{"compound": "Y7Ir6", "space_group": "R-3m", "method": "r2SCAN meta-GGA", "incompressibility [GPa]": 121}